hexagonal Ru$_{9}$Ir in P$\bar{6}$m2 was studied in PET-OMat-S (machine-learned potential), where its cell volume equals 138.4 Å³ and its number of atoms in the cell equals 10.